{"compound": "trigonal Cu2Mg9S10", "space_group": "P-3m1", "method": "DFT (PBEsol)", "G-modulus [GPa]": 44, "Young's modulus of elasticity [GPa]": 111}
{"compound": "hexagonal CaMn6Sn6", "space_group": "P6/mmm", "method": "DFT (r2SCAN)", "G-modulus [GPa]": 47, "Young's modulus of elasticity [GPa]": 111}
{"compound": "monoclinic ordered BeGeAs0.5P1.5", "space_group": "C2", "method": "DFT (r2SCAN)", "G-modulus [GPa]": 68, "Young's modulus of elasticity [GPa]": 161}
{"compound": "orthorhombic PrOsSi", "space_group": "Pnma", "method": "DFT (r2SCAN)", "G-modulus [GPa]": 54, "Young's modulus of elasticity [GPa]": 143}